With OFR2, we obtain for NpP (space group Fm-3m) a unit cell volume (Z = 4) of 177.0 Å³ and a volume per atom of 22.12 Å³.
Calculations on YRhSi (space group Pnma) with r2SCAN yield a unit cell volume (Z = 4) of 215.8 Å³.